Calculated properties

According to r2SCAN+U, BaFe₂(P₂O₇)F₂ (Pmmn) has a square root of the a-axis mean-square displacement of P at 298 K of 0.070 Å, a square root of the b-axis mean-square displacement of P at 298 K of 0.072 Å, a u_rms,∥c(P, 298 K) of 0.076 Å, a square root of the a-axis mean-square displacement of O at 298 K of 0.091 Å, a square root of the b-axis mean-square displacement of O at 298 K of 0.097 Å and a u_rms,∥c(O, 298 K) of 0.099 Å.

According to r2SCAN meta-GGA, TiRu3O8 (Immm) has a square root of the a-axis mean-square displacement of Ti at 298 K of 0.081 Å, a square root of the b-axis mean-square displacement of Ti at 298 K of 0.080 Å, a u_rms,∥c(Ti, 298 K) of 0.064 Å, a square root of the a-axis mean-square displacement of Ru at 298 K of 0.049 Å, a square root of the b-axis mean-square displacement of Ru at 298 K of 0.049 Å and a u_rms,∥c(Ru, 298 K) of 0.055 Å.

At the r2SCAN meta-GGA level, ZnTa2O6 (P321) shows a u_rms,∥c(Zn, 298 K) of 0.093 Å, a 298 K rms displacement ⟨u_⊥c²⟩^(1/2) of zinc atoms of 0.069 Å, a u_rms,∥c(Ta, 298 K) of 0.054 Å, a 298 K rms displacement ⟨u_⊥c²⟩^(1/2) of tantalum atoms of 0.056 Å, a u_rms,∥c(O, 298 K) of 0.071 Å and a 298 K rms displacement ⟨u_⊥c²⟩^(1/2) of oxygen atoms of 0.071 Å.

At the r2SCAN+rVV10 level, La₄SbTe₂Se (P2/m) shows a square root of the a-axis mean-square displacement of La at 298 K of 0.096 Å, a square root of the b-axis mean-square displacement of La at 298 K of 0.095 Å, a u_rms,∥c(La, 298 K) of 0.095 Å, a square root of the a-axis mean-square displacement of Sb at 298 K of 0.087 Å, a square root of the b-axis mean-square displacement of Sb at 298 K of 0.086 Å and a u_rms,∥c(Sb, 298 K) of 0.090 Å.

At the r2SCAN meta-GGA level, Mg₂ScCr₃S₈ (R3̄m) shows a u_rms,∥c(S, 298 K) of 0.088 Å and a 298 K rms displacement ⟨u_⊥c²⟩^(1/2) of sulfur atoms of 0.086 Å.

According to r2SCAN+U, K3Ca2UO6 (C2/m) has a square root of the a-axis mean-square displacement of U at 298 K of 0.060 Å, a square root of the b-axis mean-square displacement of U at 298 K of 0.059 Å, a u_rms,∥c(U, 298 K) of 0.069 Å, a square root of the a-axis mean-square displacement of O at 298 K of 0.086 Å, a square root of the b-axis mean-square displacement of O at 298 K of 0.085 Å and a u_rms,∥c(O, 298 K) of 0.089 Å.

At the r2SCAN meta-GGA level, ZnRhF7 (Imma) shows a square root of the a-axis mean-square displacement of Zn at 298 K of 0.085 Å, a square root of the b-axis mean-square displacement of Zn at 298 K of 0.109 Å, a u_rms,∥c(Zn, 298 K) of 0.149 Å, a square root of the a-axis mean-square displacement of Rh at 298 K of 0.108 Å, a square root of the b-axis mean-square displacement of Rh at 298 K of 0.116 Å and a u_rms,∥c(Rh, 298 K) of 0.140 Å.

According to r2SCAN+rVV10, Ba(OH)Br·2H2O (P4/nmm) has a u_rms,∥c(Br, 298 K) of 0.134 Å and a 298 K rms displacement ⟨u_⊥c²⟩^(1/2) of bromine atoms of 0.124 Å.

At the r2SCAN+rVV10 level, zinc phosphorus triselenide (R3̄) shows a u_rms,∥c(Zn, 298 K) of 0.192 Å, a 298 K rms displacement ⟨u_⊥c²⟩^(1/2) of zinc atoms of 0.132 Å, a u_rms,∥c(P, 298 K) of 0.137 Å, a 298 K rms displacement ⟨u_⊥c²⟩^(1/2) of phosphorus atoms of 0.086 Å, a u_rms,∥c(Se, 298 K) of 0.146 Å and a 298 K rms displacement ⟨u_⊥c²⟩^(1/2) of selenium atoms of 0.103 Å.

According to r2SCAN+rVV10, C₉H₇NO₄Zn (C2/c) has a square root of the a-axis mean-square displacement of O at 298 K of 0.116 Å, a square root of the b-axis mean-square displacement of O at 298 K of 0.110 Å and a u_rms,∥c(O, 298 K) of 0.139 Å.

According to r2SCAN meta-GGA, EuCuP (P6₃/mmc) has a u_rms,∥c(Eu, 298 K) of 0.082 Å, a 298 K rms displacement ⟨u_⊥c²⟩^(1/2) of europium atoms of 0.083 Å, a u_rms,∥c(Cu, 298 K) of 0.097 Å, a 298 K rms displacement ⟨u_⊥c²⟩^(1/2) of copper atoms of 0.081 Å, a u_rms,∥c(P, 298 K) of 0.101 Å and a 298 K rms displacement ⟨u_⊥c²⟩^(1/2) of phosphorus atoms of 0.072 Å.

According to r2SCAN meta-GGA, TbNi4Si (Cmmm) has a square root of the a-axis mean-square displacement of Si at 298 K of 0.079 Å, a square root of the b-axis mean-square displacement of Si at 298 K of 0.066 Å and a u_rms,∥c(Si, 298 K) of 0.064 Å.

According to r2SCAN+U, FeSbO₂F₂ (C2/c) has a square root of the a-axis mean-square displacement of O at 298 K of 0.073 Å, a square root of the b-axis mean-square displacement of O at 298 K of 0.103 Å, a u_rms,∥c(O, 298 K) of 0.084 Å, a square root of the a-axis mean-square displacement of F at 298 K of 0.105 Å, a square root of the b-axis mean-square displacement of F at 298 K of 0.104 Å and a u_rms,∥c(F, 298 K) of 0.100 Å.

According to r2SCAN+rVV10, platinum dinitrate (P2₁/c) has a square root of the a-axis mean-square displacement of Pt at 298 K of 0.109 Å, a square root of the b-axis mean-square displacement of Pt at 298 K of 0.090 Å, a u_rms,∥c(Pt, 298 K) of 0.078 Å, a square root of the a-axis mean-square displacement of N at 298 K of 0.114 Å, a square root of the b-axis mean-square displacement of N at 298 K of 0.101 Å and a u_rms,∥c(N, 298 K) of 0.091 Å.

At the r2SCAN meta-GGA level, apatite-type NaSr₃Gd(PO₄)₃F shows a u_rms,∥c(P, 298 K) of 0.072 Å, a 298 K rms displacement ⟨u_⊥c²⟩^(1/2) of phosphorus atoms of 0.071 Å, a u_rms,∥c(O, 298 K) of 0.099 Å, a 298 K rms displacement ⟨u_⊥c²⟩^(1/2) of oxygen atoms of 0.101 Å, a u_rms,∥c(F, 298 K) of 0.187 Å and a 298 K rms displacement ⟨u_⊥c²⟩^(1/2) of fluorine atoms of 0.102 Å.

According to r2SCAN+U, Ca2CrTaO6 (P21/c) has a square root of the a-axis mean-square displacement of Ca at 298 K of 0.079 Å, a square root of the b-axis mean-square displacement of Ca at 298 K of 0.079 Å, a u_rms,∥c(Ca, 298 K) of 0.081 Å, a square root of the a-axis mean-square displacement of Cr at 298 K of 0.053 Å, a square root of the b-axis mean-square displacement of Cr at 298 K of 0.052 Å and a u_rms,∥c(Cr, 298 K) of 0.052 Å.

At the r2SCAN+U level, RbRa₂Ni₂F₉ (R3m) shows a u_rms,∥c(Rb, 298 K) of 0.119 Å, a 298 K rms displacement ⟨u_⊥c²⟩^(1/2) of rubidium atoms of 0.112 Å, a u_rms,∥c(Ra, 298 K) of 0.087 Å, a 298 K rms displacement ⟨u_⊥c²⟩^(1/2) of radium atoms of 0.091 Å, a u_rms,∥c(Ni, 298 K) of 0.087 Å and a 298 K rms displacement ⟨u_⊥c²⟩^(1/2) of nickel atoms of 0.078 Å.

At the r2SCAN meta-GGA level, PrScO3 (Pnma) shows a square root of the a-axis mean-square displacement of O at 298 K of 0.079 Å, a square root of the b-axis mean-square displacement of O at 298 K of 0.083 Å and a u_rms,∥c(O, 298 K) of 0.079 Å.

At the r2SCAN meta-GGA level, ZrMnP (Pnma) shows a square root of the a-axis mean-square displacement of Zr at 298 K of 0.057 Å, a square root of the b-axis mean-square displacement of Zr at 298 K of 0.057 Å, a u_rms,∥c(Zr, 298 K) of 0.057 Å, a square root of the a-axis mean-square displacement of Mn at 298 K of 0.061 Å, a square root of the b-axis mean-square displacement of Mn at 298 K of 0.067 Å and a u_rms,∥c(Mn, 298 K) of 0.060 Å.

At the r2SCAN meta-GGA level, delafossite CuRhO₂ shows a u_rms,∥c(Cu, 298 K) of 0.066 Å, a 298 K rms displacement ⟨u_⊥c²⟩^(1/2) of copper atoms of 0.122 Å, a u_rms,∥c(Rh, 298 K) of 0.064 Å, a 298 K rms displacement ⟨u_⊥c²⟩^(1/2) of rhodium atoms of 0.056 Å, a u_rms,∥c(O, 298 K) of 0.070 Å and a 298 K rms displacement ⟨u_⊥c²⟩^(1/2) of oxygen atoms of 0.073 Å.

At the r2SCAN meta-GGA level, Pr2SiO4Te (Pbcm) shows a square root of the a-axis mean-square displacement of Pr at 298 K of 0.069 Å, a square root of the b-axis mean-square displacement of Pr at 298 K of 0.076 Å, a u_rms,∥c(Pr, 298 K) of 0.081 Å, a square root of the a-axis mean-square displacement of Si at 298 K of 0.061 Å, a square root of the b-axis mean-square displacement of Si at 298 K of 0.068 Å and a u_rms,∥c(Si, 298 K) of 0.064 Å.

At the r2SCAN meta-GGA level, BiMgO(PO₄) (P2₁/c) shows a square root of the a-axis mean-square displacement of P at 298 K of 0.073 Å, a square root of the b-axis mean-square displacement of P at 298 K of 0.062 Å, a u_rms,∥c(P, 298 K) of 0.067 Å, a square root of the a-axis mean-square displacement of O at 298 K of 0.094 Å, a square root of the b-axis mean-square displacement of O at 298 K of 0.089 Å and a u_rms,∥c(O, 298 K) of 0.093 Å.

At the r2SCAN meta-GGA level, BaSn₃O₄ (P6̄2c) shows a u_rms,∥c(Ba, 298 K) of 0.091 Å, a 298 K rms displacement ⟨u_⊥c²⟩^(1/2) of barium atoms of 0.108 Å, a u_rms,∥c(Sn, 298 K) of 0.083 Å, a 298 K rms displacement ⟨u_⊥c²⟩^(1/2) of tin atoms of 0.101 Å, a u_rms,∥c(O, 298 K) of 0.100 Å and a 298 K rms displacement ⟨u_⊥c²⟩^(1/2) of oxygen atoms of 0.118 Å.

At the r2SCAN+rVV10 level, Cs2CuBr4 (Pnma) shows a square root of the a-axis mean-square displacement of Br at 298 K of 0.190 Å, a square root of the b-axis mean-square displacement of Br at 298 K of 0.222 Å and a u_rms,∥c(Br, 298 K) of 0.222 Å.